DFT results

When a Ti2Pd3/GaP(110) Schottky contact is calculated with r2SCAN with HSE06 band edges (remark: this method failed its lab check), the Schottky barrier to the conduction band is 1.16 eV and the Schottky barrier to the valence band is 1.07 eV.
When monoclinic Rb2PtTe2 (space group C2/m) is calculated with r²SCAN, the computed widest band gap in the vicinity of the Fermi level is 1.153 eV and the computed HOMO-LUMO gap is 1.153 eV.
When monoclinic Na8As2Se (space group C2/m) is calculated with r2SCAN+rVV10, the specific heat at constant volume at 298 K is 0.637 kJ/(kg K).
When monoclinic KTl2CeBr6 (space group P2_1/c) is calculated with r2SCAN+U, the EFG Vzz (K) is 0.71 ×10²¹ V/m², the K-site field-gradient asymmetry parameter is 0.66, the magnitude of the K quadrupole coupling constant is 1.04 MHz, the position of the highest-frequency peak in the potassium NQR spectrum is 0.556 MHz, the EFG Vzz (Tl) is 5.68 ×10²¹ V/m² and the Tl-site field-gradient asymmetry parameter is 0.38.
We ran PBEsol on orthorhombic Cu3Al (space group Imm2) and found that its lowest zone-center optical phonon frequency (negative if imaginary) is 102.6 cm-1.
When a F-43m ZnS(110)/Pnma CaTiO3(010) junction, lattice match 4 is calculated with r2SCAN+rVV10, the interface separation energy is 0.779 J/m2, the shortest nearest-neighbor distance across the interface is 2.06 Å and the interface dipole Δ is 1.14 eV.
When La3CSb (space group P63/mmc) is calculated with r2SCAN+rVV10, the absorption cross section per unit volume of a small sphere in water from 400 to 700 nm is 12 μm²/μm³ and the absorption cross section per unit volume of a small sphere in water from 700 to 1350 nm is 8.3 μm²/μm³.
When tetragonal AgBS2 (space group I-42d) is calculated with Boltzmann equation in r2SCAN, the relative coherence contribution to the lattice thermal conductivity at 300 K (BTE, r2SCAN) is 10.63 %, the max/min LTC anisotropy at 300 K (DFT-r2SCAN + BTE) is 1.21, the lattice thermal conductivity along the least conductive direction at 300 K (BTE, r2SCAN) is 2.42 W m⁻¹ K⁻¹, the mean phonon Γ/ω at 300 K (r2SCAN BTE) is 2.82 % and the κl,avg at T = 300 K (r²SCAN) is 2.75 W m⁻¹ K⁻¹.